[DFT (r2SCAN)] NbSbO5 (Cc, No. 9): E_ST (electron) = 0.32 eV, electron polaron level depth (E_CBM − ε_pol) = 0.91 eV